## a-AsSbTeSe (atomic ratio As:Sb:Te:Se = 12:31:5:52)
r2SCAN with HSE06's shift results
remark: a learned potential made the glass
refractive index n at λ = 1550 nm: 3.303

## amorphous Ga14Ge11S75
r2SCAN with HSE06's shift results
remark: a learned potential made the glass
refractive index n at λ = 1550 nm: 2.149